DFT results

With r2SCAN meta-GGA, we obtain for YTaGe (1 0 0) (P4/nmm) (film 10.0 angstroms in thickness) a surface energy per unit area of 1.90 J/m2.